CsMo₃Te₃ (#176) was studied in r2SCAN+rVV10, where its unit cell volume (Z = 2) equals 409.1 Å³. Within r2SCAN+U, Cu₃AuO₂ (#214) is found to have a unit cell volume of 676.3 Å³, a number of atoms in the cell of 48 and a volume per atom of 14.09 Å³. Ba3NP (P63/mmc) was studied in optPBE-vdW, where its unit cell volume equals 299.0 Å³, its number of atoms in the cell equals 10 and its volume per atom equals 29.90 Å³. Sr(NO₂)₂·H₂O (#4) was studied in DFT-r2SCAN, where its unit cell volume equals 494.8 Å³ and its number of formula units Z equals 4. TlPtF₃ (#221) was studied in DFT-HSE06, where its unit cell volume equals 82.59 Å³ and its number of formula units Z equals 1. Within DFT-PBE, PrTiO₃ (#167) is found to have a unit cell volume (hexagonal axes, Z = 6) of 366.2 Å³. InCdSb (#160) was studied in DFT-PBEsol, where its unit cell volume (hexagonal axes) equals 488.2 Å³ and its number of atoms in the cell equals 18. Cu₂TaO₄ (#2) was studied in DFT-r2SCAN, where its unit cell volume (56 atoms) equals 738.6 Å³. RuFeP4 (P2/m) was studied in DFT-PBEsol, where its unit cell volume equals 79.95 Å³ and its number of atoms in the cell equals 6. Ti8CN3 (C222) was studied in DFT-PBEsol, where its unit cell volume equals 300.3 Å³ and its number of formula units Z equals 2. Within r2SCAN+rVV10, BiSbOS₂ (#11) is found to have a unit cell volume (Z = 2) of 210.5 Å³ and a volume per atom of 21.05 Å³. Within MACE-MPA-0 (machine-learned potential), NaAuS₂ (#12) is found to have a unit cell volume of 195.6 Å³, a number of atoms in the cell of 8 and a volume per atom of 24.46 Å³. LiIn₇ (#225) was studied in DFT-r2SCAN, where its unit cell volume (Z = 4) equals 794.0 Å³. Within r2SCAN+rVV10, Y₂InSe (#166) is found to have a unit cell volume (hexagonal axes) of 316.2 Å³, a number of atoms in the cell of 12 and a volume per atom of 26.35 Å³. NaAlH4 (I41/amd) was studied in DFT-r2SCAN, where its unit cell volume equals 305.0 Å³ and its number of formula units Z equals 4. B1 ErAs was studied in DFT-PBEsol, where its unit cell volume (8 atoms) equals 187.0 Å³ and its volume per atom equals 23.38 Å³. ZrPtO₄ (#109) was studied in DFT-PBEsol, where its unit cell volume (24 atoms) equals 283.6 Å³ and its volume per atom equals 11.82 Å³. Na₂InBiIBr₅ (#1) was studied in DFT-r2SCAN, where its unit cell volume (Z = 1) equals 353.5 Å³ and its volume per atom equals 35.35 Å³. Within r2SCAN+rVV10, FeGa₂Se₄ (#164) is found to have a unit cell volume of 162.4 Å³, a number of formula units Z of 1 and a volume per atom of 23.20 Å³. Ni₂CuAl₃ (#65) was studied in MS1, where its unit cell volume equals 145.1 Å³ and its number of atoms in the cell equals 12. Within DFT-r2SCAN, ScGe₂NbO₈ (#119) is found to have a unit cell volume (Z = 2) of 268.8 Å³ and a volume per atom of 11.20 Å³. CuBiW₂O₈ (#1) was studied in DFT-HSE06, where its unit cell volume (12 atoms) equals 162.0 Å³. Sn₂GeP₄ (#11) was studied in LAK, where its unit cell volume equals 398.9 Å³ and its number of formula units Z equals 2. Ag₂CuIn (#216) was studied in DFT-PBEsol, where its unit cell volume (Z = 4) equals 264.1 Å³. Within DFT-r2SCAN, Pb₃Zn₅S₈ (#156) is found to have a unit cell volume of 387.7 Å³, a number of atoms in the cell of 16 and a volume per atom of 24.23 Å³. AlAsO4 (Fd-3m) was studied in MACE-MPA-0 (machine-learned potential), where its unit cell volume (48 atoms) equals 528.3 Å³. Within DFT-HSE06, K₂Li₄BiAs (#25) is found to have a unit cell volume of 209.4 Å³ and a number of atoms in the cell of 8. Sc3AlSi (Pm-3m) was studied in DFT-PBE, where its unit cell volume (Z = 1) equals 122.8 Å³. LiPtF₆ (#148) was studied in DFT-r2SCAN, where its unit cell volume (hexagonal axes) equals 276.0 Å³, its number of formula units Z equals 3 and its volume per atom equals 11.50 Å³. Within DFT-HSE06, Ba₂MgH₆ (#225) is found to have a unit cell volume of 524.2 Å³ and a number of atoms in the cell of 36. Within PBE+D3(BJ), TaMoS2Se2 (P3m1) is found to have a unit cell volume of 115.7 Å³ and a number of atoms in the cell of 6. Within DFT-PBEsol, CsInClBr (#99) is found to have a unit cell volume of 126.8 Å³, a number of atoms in the cell of 4 and a volume per atom of 31.70 Å³.